Computed values

1. K2P2O5F2 (No. 15): r2SCAN meta-GGA energy separation between the two highest valence bands 0.00 eV